Calculated properties

r²SCAN+U+rVV10 gives SnVCl8 (space group P2/m) a cell volume V (Z = 1) of 246.7 Å³ and a volume per atom of 24.67 Å³.
vdW-DF3-opt2 gives K3SbS4 (space group Cmc21) a cell volume (32 atoms) of 901.1 Å³.